crystal & symmetry & theory & volume of the unit cell (hexagonal axes) [Å³] & number of formula units Z & volume per atom [Å³] \\
\hline
Zr₃Nb₃Pt₂ intermetallic & R32, no. 155 & r²SCAN & 446.4 & 3 & 18.60 \\